TlPd2S3 (P-3m1) / Boltzmann equation in r2SCAN / relative coherence contribution to the lattice thermal conductivity at 300 K (r2SCAN) 10 % / max-to-min anisotropy ratio of the phonon thermal conductivity at 300 K from r²SCAN BTE calculations 6.65 / lowest directional κ_L at 300 K (r2SCAN, phonon BTE) 0.36 W/m-K / r2SCAN average phonon linewidth-to-frequency ratio at 300 K 2.0 % / BTE-calculated mean phonon thermal conductivity κ_ph at 300 K using the r²SCAN functional 1.72 W/m-K